DFT (r2SCAN) predicts that Tl<sub>2</sub>MnInO<sub>6</sub> (P1, No. 1) has an elastic constant (C24) of 20.0 GPa, an elastic constant (C25) of -11.5 GPa, an elastic constant (C26) of 9.8 GPa, an elastic constant (C34) of 14.5 GPa, an elastic constant (C35) of -5.8 GPa and an elastic constant (C36) of -0.7 GPa.
DFT (r2SCAN) gives Sr3Ag4Si4 (Immm) an elastic constant (C44) of 30.4 GPa, an elastic constant (C55) of 38.8 GPa and an elastic constant (C66) of 30.7 GPa.
DFT (r2SCAN) predicts that Ag1 Au1 Ba1 F6 (C2, monoclinic) has an elastic constant (C11) of 89.7 GPa, an elastic constant (C12) of 11.0 GPa, an elastic constant (C13) of 41.8 GPa, an elastic constant (C22) of 50.4 GPa, an elastic constant (C23) of 14.0 GPa and an elastic constant (C33) of 103 GPa.
DFT (r2SCAN) predicts that Sr4Nb5O15 (C2/m) has an elastic constant (C44) of 141 GPa, an elastic constant (C55) of 101 GPa, an elastic constant (C66) of 86.0 GPa, an elastic constant (C15) of -37.5 GPa, an elastic constant (C25) of 21.0 GPa and an elastic constant (C35) of 12.9 GPa.
r2SCAN+rVV10 predicts that BiIn<sub>3</sub>Te<sub>2</sub> (I4/mmm, No. 139) has an elastic constant (C11) of 73.7 GPa, an elastic constant (C12) of 46.9 GPa, an elastic constant (C13) of 23.5 GPa, an elastic constant (C33) of 111 GPa, an elastic constant (C44) of 17.7 GPa and an elastic constant (C66) of 35.4 GPa.
r2SCAN+rVV10 predicts that BaGe2S5 (Fd-3m) has an elastic constant (C11) of 64.9 GPa, an elastic constant (C12) of 18.4 GPa and an elastic constant (C44) of 12.5 GPa.
DFT (r2SCAN) predicts that Ni6Si5 (P21/m) has an elastic constant (C11) of 293 GPa, an elastic constant (C12) of 157 GPa, an elastic constant (C13) of 91.5 GPa, an elastic constant (C22) of 176 GPa, an elastic constant (C23) of 163 GPa and an elastic constant (C33) of 370 GPa.
DFT (r2SCAN) predicts that BaNiAs (P2<sub>1</sub>3, No. 198) has an elastic constant (C11) of 93.9 GPa, an elastic constant (C12) of 53.9 GPa and an elastic constant (C44) of 35.1 GPa.
DFT (r2SCAN) predicts that double perovskite Nd<sub>2</sub>MgIrO<sub>6</sub> has an elastic constant (C44) of 90.2 GPa, an elastic constant (C55) of 56.7 GPa, an elastic constant (C66) of 90.2 GPa, an elastic constant (C15) of -9.5 GPa, an elastic constant (C25) of -6.7 GPa and an elastic constant (C35) of 13.8 GPa.
r2SCAN+U predicts that BaMgCo<sub>2</sub>F<sub>8</sub> (P-1, No. 2) has an elastic constant (C44) of 25.0 GPa, an elastic constant (C55) of 29.6 GPa, an elastic constant (C66) of 45.3 GPa, an elastic constant (C14) of 6.7 GPa, an elastic constant (C15) of -13.6 GPa and an elastic constant (C16) of 10.9 GPa.
DFT (r2SCAN) predicts that Cr<sub>5</sub>Fe (Cmmm, No. 65) has an elastic constant (C11) of 267 GPa, an elastic constant (C12) of 50.1 GPa, an elastic constant (C13) of 30.5 GPa, an elastic constant (C22) of 277 GPa, an elastic constant (C23) of 32.3 GPa and an elastic constant (C33) of 293 GPa.
r2SCAN+rVV10 gives Dy<sub>2</sub>Te<sub>5</sub>O<sub>13</sub> (P-1, No. 2) an elastic constant (C24) of 6.1 GPa, an elastic constant (C25) of -0.5 GPa, an elastic constant (C26) of -6.9 GPa, an elastic constant (C34) of -5.0 GPa, an elastic constant (C35) of 8.3 GPa and an elastic constant (C36) of 3.7 GPa.
DFT (r2SCAN) predicts that CaAg2Au4Al (R-3m) has an elastic constant (C11) of 145 GPa, an elastic constant (C12) of 90.8 GPa, an elastic constant (C13) of 64.8 GPa, an elastic constant (C33) of 155 GPa, an elastic constant (C44) of 1.4 GPa and an elastic constant (C14) of -3.7 GPa.
DFT (r2SCAN) predicts that Ba<sub>3</sub>ZnTiWO<sub>9</sub> (P6<sub>3</sub>mc, No. 186) has an elastic constant (C11) of 200 GPa, an elastic constant (C12) of 96.1 GPa, an elastic constant (C13) of 68.0 GPa, an elastic constant (C33) of 242 GPa and an elastic constant (C44) of 39.5 GPa.
r2SCAN+U gives alpha-quartz-type FePO<sub>4</sub> (P3<sub>1</sub>21, No. 152) an elastic constant (C11) of 42.3 GPa, an elastic constant (C12) of 13.5 GPa, an elastic constant (C13) of 13.8 GPa, an elastic constant (C33) of 68.7 GPa, an elastic constant (C44) of 23.1 GPa and an elastic constant (C14) of 5.3 GPa.
DFT (r2SCAN) predicts that CaAl<sub>2</sub>SiO<sub>6</sub> (C2/c, No. 15) has an elastic constant (C44) of 29.3 GPa, an elastic constant (C55) of 44.2 GPa, an elastic constant (C66) of 51.5 GPa, an elastic constant (C15) of 6.2 GPa, an elastic constant (C25) of -9.2 GPa and an elastic constant (C35) of -21.0 GPa.
DFT (r2SCAN) gives TaNiPd (Cmcm) an elastic constant (C44) of 81.3 GPa, an elastic constant (C55) of 78.1 GPa and an elastic constant (C66) of 82.6 GPa.
DFT (r2SCAN) gives YCuSi (P6<sub>3</sub>/mmc, No. 194) an elastic constant (C11) of 218 GPa, an elastic constant (C12) of 53.7 GPa, an elastic constant (C13) of 71.7 GPa, an elastic constant (C33) of 115 GPa and an elastic constant (C44) of 62.4 GPa.
r2SCAN+rVV10 predicts that Sr<sub>3</sub>Bi<sub>2</sub> (R-3, No. 148) has an elastic constant (C11) of 59.6 GPa, an elastic constant (C12) of 24.1 GPa, an elastic constant (C13) of 15.5 GPa, an elastic constant (C33) of 45.8 GPa, an elastic constant (C44) of 18.5 GPa and an elastic constant (C14) of 0.8 GPa.
r2SCAN+rVV10 gives La4Sb2AsTe (P2/m) an elastic constant (C44) of 52.3 GPa, an elastic constant (C55) of 52.3 GPa, an elastic constant (C66) of 37.6 GPa, an elastic constant (C15) of -21.6 GPa, an elastic constant (C25) of 21.2 GPa and an elastic constant (C35) of 0.2 GPa.
DFT (r2SCAN) predicts that Sr<sub>3</sub>PtGa<sub>3</sub> (C2/m, No. 12) has an elastic constant (C46) of 6.8 GPa.
DFT (r2SCAN) gives Ca<sub>3</sub>Pd<sub>4</sub>Si<sub>2</sub> (C2/m, No. 12) an elastic constant (C44) of 39.7 GPa, an elastic constant (C55) of 18.2 GPa, an elastic constant (C66) of 24.9 GPa, an elastic constant (C15) of -3.2 GPa, an elastic constant (C25) of 8.2 GPa and an elastic constant (C35) of 4.0 GPa.
r2SCAN+rVV10 and r2SCAN gives ordered CuGaTe<sub>1.5</sub>Se<sub>0.5</sub> (C2, No. 5) an elastic constant (C46) of -0.3 GPa.
DFT (r2SCAN) gives Sc<sub>3</sub>Zr<sub>2</sub>Ag (P4/mmm, No. 123) an elastic constant (C11) of 128 GPa, an elastic constant (C12) of 37.2 GPa, an elastic constant (C13) of 60.1 GPa, an elastic constant (C33) of 101 GPa, an elastic constant (C44) of 47.7 GPa and an elastic constant (C66) of 20.2 GPa.
DFT (r2SCAN) predicts that TiNi4Ga (C2/m) has an elastic constant (C46) of -6.8 GPa.
DFT (r2SCAN) gives BaPdCuAl<sub>5</sub> (Imm2, No. 44) an elastic constant (C11) of 148 GPa, an elastic constant (C12) of 55.5 GPa, an elastic constant (C13) of 33.0 GPa, an elastic constant (C22) of 156 GPa, an elastic constant (C23) of 40.9 GPa and an elastic constant (C33) of 125 GPa.
DFT (r2SCAN) gives ordered LaGe<sub>0.25</sub>Si<sub>0.75</sub> (Cm, No. 8) an elastic constant (C44) of 66.3 GPa, an elastic constant (C55) of 47.0 GPa, an elastic constant (C66) of 44.0 GPa, an elastic constant (C15) of 6.0 GPa, an elastic constant (C25) of -3.5 GPa and an elastic constant (C35) of -0.2 GPa.
r2SCAN+rVV10 predicts that C10H26O6P2Sn (P-1) has an elastic constant (C24) of 1.0 GPa, an elastic constant (C25) of 1.4 GPa, an elastic constant (C26) of 3.2 GPa, an elastic constant (C34) of -5.9 GPa, an elastic constant (C35) of -2.4 GPa and an elastic constant (C36) of -0.4 GPa.
DFT (r2SCAN) gives CaAs<sub>2</sub>P (P-1, No. 2) an elastic constant (C44) of 37.3 GPa, an elastic constant (C55) of 23.8 GPa, an elastic constant (C66) of 30.4 GPa, an elastic constant (C14) of 13.2 GPa, an elastic constant (C15) of -13.5 GPa and an elastic constant (C16) of 4.9 GPa.
DFT (r2SCAN) gives RuSi<sub>4</sub>P<sub>4</sub> (P1, No. 1) an elastic constant (C44) of 92.7 GPa, an elastic constant (C55) of 125 GPa, an elastic constant (C66) of 111 GPa, an elastic constant (C14) of -7.3 GPa, an elastic constant (C15) of 6.8 GPa and an elastic constant (C16) of 9.3 GPa.
DFT (r2SCAN) predicts that Ca2CuAl3 (P63/mmc) has an elastic constant (C11) of 131 GPa, an elastic constant (C12) of 31.3 GPa, an elastic constant (C13) of 29.5 GPa, an elastic constant (C33) of 136 GPa and an elastic constant (C44) of 45.5 GPa.
DFT (r2SCAN) gives NiRh<sub>2</sub>Cu<sub>6</sub> (P-1, No. 2) an elastic constant (C44) of 75.1 GPa, an elastic constant (C55) of 74.1 GPa, an elastic constant (C66) of 55.8 GPa, an elastic constant (C14) of -7.7 GPa, an elastic constant (C15) of 15.4 GPa and an elastic constant (C16) of 27.9 GPa.